When orthorhombic MoNiGa (space group Imma) is calculated with r2SCAN+rVV10, the density of states N(E) averaged over approximately EF ± 0.2 eV is 0.526 states/eV per atom.

We ran DFT (r2SCAN) on MgNiAl3 (space group P21/m) and found that its unscreened Drude ħω_p is 5.87 eV, its minimum unscreened plasma energy over polarizations is 4.82 eV, its lowest plasmon energy ħω_pl is 15.62 eV, its −ε′/ε″ (633 nm) is 0.27, its percentage of solar radiation absorbed by an opaque slab is 31 % and its light transmittance τv of a 10 nm layer is 16 %.

When conduction electrons in hexagonal TmCuPb (space group P6₃mc) is calculated with r2SCAN+SOC (remark: The undoped crystal's own electrons and holes change the coefficient by 10 μV/K or more up to 10²¹ per cm³ at 300 K, up to 10²¹ at 600 K and up to 10²¹ at 900 K, and the second set's often at heavier doping and lower temperature too. Those values hang on the overlap, and on giving electrons and holes the same relaxation time. r2SCAN can close a real gap. In the DFT code and without spin-orbit coupling, HSE06 gives these bands no gap), the Seebeck coefficient at 600 K and a carrier concentration of 1e+18 cm⁻³ is -26 μV K⁻¹, the Seebeck coefficient at 600 K and a carrier concentration of 1e+19 cm⁻³ is -26 μV K⁻¹, the Seebeck coefficient at 600 K and a carrier concentration of 1e+20 cm⁻³ is -26 μV K⁻¹ and the Seebeck coefficient at 600 K and a carrier concentration of 1e+21 cm⁻³ is -26 μV K⁻¹.

We ran DFT (r2SCAN) on tetragonal Y₂AgZn₃Al₄ (space group P-4m2) and found that its bulk modulus is 86 GPa.

When SrIn12O19 (space group P63/mmc) is calculated with r2SCAN+rVV10, the ΔHf is -1.92 eV atom⁻¹.

When rhombohedral MgB (space group R-3m) is calculated with DFT (r2SCAN) (remark: metallic, and in good metals electrons carry most of the heat), the electronic thermal conductivity LσT at 300 K (Wiedemann–Franz) is 130 W/mK, the bulk modulus divided by modulus of rigidity is 1.47, the longitudinal wave velocity is 8.85 km s⁻¹, the vt is 5.29 km s⁻¹, the average sound speed v_avg is 5.85 km s⁻¹, the Debye characteristic temperature is 748 K and the amorphous limit of the lattice thermal conductivity is 2.0 W/mK.

When Pb2ScOsO6 (space group Ima2) is calculated with DFT (r2SCAN), the volume per atom is 14.6 Å^3/atom.

When a vacancy on the bismuth sublattice in hexagonal Bi₂Si₃O₉ (space group P6₃/m) is calculated with r2SCAN with HSE06 band edges (remark: further charges may be stable), the number of singly occupied orbitals in the +1 charge state is 0.00, the number of singly occupied orbitals in the -1 charge state is 0.00, the number of singly occupied orbitals in the -2 charge state is 1 and the number of singly occupied orbitals in the -3 charge state is 0.00.

When tetragonal Ag₂GaAlSe₄ (space group I-4) is calculated with r2SCAN+rVV10, the Ag RMS displacement per axis at 0 K is 0.056 Å, the Ga RMS displacement per axis at 0 K is 0.046 Å, the Al RMS displacement per axis at 0 K is 0.053 Å and the Se RMS displacement per axis at 0 K is 0.046 Å.

We ran r2SCAN+rVV10 on PaOBr2 (space group R3m) and found that its reflectivity at 450 nm is 17 %, its reflectivity at 550 nm is 13 %, its reflectivity at 633 nm is 10 % and its reflectivity at 650 nm is 9 %.

When trigonal CsBaB₃O₆ (space group P321) is calculated with DFT (r2SCAN), the 5p orbital population per Cs atom (occupied states) is 5.9, the occupied Cs 5p band centre relative to the VBM is -6.75 eV, the 5p orbital population per Ba atom (occupied states) is 5.9, the occupied Ba 5p band centre relative to the VBM is -10.27 eV, the 2p orbital population per B atom (occupied states) is 1.1 and the occupied B 2p band centre relative to the VBM is -4.83 eV.

We ran DFT (PBEsol) on orthorhombic Nb₂VIr (space group Ama2) and found that its ΔHf is -0.41 eV atom⁻¹.

We ran r2SCAN+rVV10 on Fm-3m BaO(100) on I4/mmm Ba3In2O6(001) and found that its interface separation energy is 0.520 J/m², its minimum atom–atom distance between film and substrate is 2.53 Å and its interface dipole potential step ΔV is -0.277 eV.

When orthorhombic SrAu₁₀Al₂ (space group Fmmm) is calculated with DFT (r2SCAN), the intraband plasma frequency is 4.66 eV, the rms Fermi velocity ⟨v_F²⟩^(1/2) is 8.01 ×10⁵ m/s, the resistivity–mean free path product (ρλ) is 19.5 ×10⁻¹⁶ Ω m², the minimum plasma frequency is 4.18 eV, the ωp,max is 4.95 eV and the electrical resistivity times electron mean free path (ρ·λ) for transport along the best axis is 17.4 ×10⁻¹⁶ Ω m².

When tetragonal TaGa₂Al (space group I4/mmm) is calculated with DFT (r2SCAN), the D(EF) is 0.15 per eV per atom.

When BaAg2Pd (space group Cmcm) (+0.8% biaxial strain in the (100) plane) is calculated with DFT (r2SCAN), the first-shell Pd bond distance (max.) is 3.334 Å and the lattice strain Δd/d0 of the (100) planes is -0.585 %.

We ran r2SCAN+rVV10 shifted to the HSE06 gap on monoclinic C₁₂H₁₆O₂ (space group P2₁/c) and found that its static refractive index n(0) is 1.65, its high-frequency dielectric constant is 2.72, its real part of the complex refractive index at 589 nm is 1.67, its static electronic birefringence is 0.098, its birefringence at a wavelength of 589 nm is 0.104 and its Abbe coefficient is 60.

When tetragonal TbNi₂B₂C (space group I4/mmm) is calculated with DFT (r2SCAN), the colour parameter L* is 76, the a* coordinate in CIELAB color space is 3, the b* coordinate in CIELAB colour space is -2 and the C*ab is 3.

We ran r2SCAN+rVV10 on triclinic C₉H₁₁N₃S₂ (space group P-1) and found that its ΔE(VB1–VB2) is 0.01 eV.

When rhombohedral K₃MnIn₃Br₈ (space group R-3m) is calculated with r2SCAN+U+rVV10, the net spin moment is 0.33 Bohr magnetons per atom.

When hexagonal Zn₂Mn₃O₈ (space group P6₃mc) is calculated with r2SCAN+U, the highest phonon frequency ω_max is 727 cm-1, the average phonon wavenumber is 406 cm-1, the Debye temperature from the mean lattice vibrational frequency is 778 K, the largest phonon band gap is 0 cm-1, the zero-point energy (ZPE) is 75.4 meV per atom and the specific heat capacity at constant volume cV (T = 298 K) is 0.550 J/(g K).

We ran DFT (r2SCAN) on trigonal Ba₁₄Au₆N₃ (space group P3m1) and found that its N(EF) with SOC is 0.56 per eV per atom.

We ran AFQMC on the volume (with the RPA's size correction and r2SCAN's curve) on orthorhombic BiThPaO₆ (space group Imm2) and found that its V0 (AFQMC) is 13.99 Å^3/atom and its AFQMC bulk modulus is 193 GPa.

We ran hybrid DFT (HSE06) on the (001) surface plane of triclinic Pd₇Cu₄In (space group P-1) (13.2 Å thin film) and found that its density of states N(E) averaged over approximately EF ± 0.2 eV is 0.228 states/eV per atom.